Calculated properties

With r²SCAN+U, we obtain for Ti3SiO6 (space group Pbcm) a net magnetic moment of 0.00 μB/formula unit. Calculations on TiCoCu4 (space group F-43m) with DFT (r2SCAN) (remark: doubtful; another spin order may be lower) yield a net magnetic moment of 0.67 μB/formula unit. Calculations on NbWCo4 (space group F-43m) with DFT (PBEsol) yield a net magnetic moment of 1.09 μB/formula unit. Calculations on Ba₃Cr₂O₈ (space group R3̄m, No. 166) with DFT-LDA (remark: other calculations of this phase find no net moment) yield a net magnetic moment of 2.00 μB/formula unit. With r²SCAN+D4, we obtain for NH2Cl (space group Cmc21) a net magnetic moment of 0.00 μB/formula unit. With r²SCAN+rVV10, we obtain for Cd₅STe₄ (space group P3m1, No. 156) a net magnetic moment of 0.00 μB/formula unit. Calculations on Cu₂P₂Th (space group P3̄m1, No. 164) with r²SCAN+rVV10 yield a net magnetic moment of 0.00 μB/formula unit. Calculations on Ca₂HfO₄ (space group Pbca, No. 61) with DFT (r2SCAN) yield a net magnetic moment of 0.00 μB/formula unit. With r²SCAN+rVV10, we obtain for B₆F₆N₆NiTi (space group P3̄, No. 147) (remark: the magnetic order is undecided) a net magnetic moment of 2.0 μB/formula unit. With r²SCAN+rVV10, we obtain for Ag2TiS3 (space group P31m) a net magnetic moment of 0.00 μB/formula unit. With DFT (r2SCAN), we obtain for PdGa2O5 (space group C2/m) a net magnetic moment of 0.00 μB/formula unit. With DFT (r2SCAN), we obtain for Ti2CrIr2AgAl2 (space group P-4m2) a net magnetic moment of 1.49 μB/formula unit.